With MACE-MPA-0 (machine-learned potential), we obtain for La2Ni2Zn (space group Immm) a volume of the unit cell (10 atoms) of 206.7 Å³. Calculations on C15 ScAl2 with PET-OMAD-S (machine-learned potential) yield a volume of the unit cell (Z = 8) of 426.3 Å³. With TM, we obtain for La2NiCuAs2 (space group P-6m2) a volume of the unit cell of 123.1 Å³ and a number of atoms in the cell of 6. Calculations on AuCu3-type ThSn3 (space group Pm-3m) with rSCAN yield a volume of the unit cell of 106.6 Å³, a number of formula units Z of 1 and a volume per atom of 26.65 Å³. With PBEsol, we obtain for AlGaP2 (space group P3m1) a volume of the unit cell of 162.3 Å³ and a number of atoms in the cell of 8. Calculations on SrZn2As2 (space group P-3m1) with PBEsol yield a volume of the unit cell (5 atoms) of 109.4 Å³. With r2SCAN+U, we obtain for VOF (space group P2/m) a volume of the unit cell of 194.8 Å³, a number of atoms in the cell of 18 and a volume per atom of 10.82 Å³. With PBEsol, we obtain for GeTe2 (space group P-3m1) a volume of the unit cell of 80.13 Å³ and a number of atoms in the cell of 3. Calculations on BaMoRuP2 (space group I-4m2) with r2SCAN yield a volume of the unit cell (Z = 2) of 206.8 Å³. With PET-OMAD-S (machine-learned potential), we obtain for K4Ag2AsP (space group Amm2) a volume of the unit cell of 449.2 Å³ and a number of atoms in the cell of 16. Calculations on TlBa2PbO6 (space group R-3) with r2SCAN yield a volume of the unit cell (hexagonal axes) of 475.2 Å³ and a number of atoms in the cell of 30. With HSE06, we obtain for K2PbSnBi2 (space group P3m1) a volume of the unit cell of 237.7 Å³ and a number of formula units Z of 1.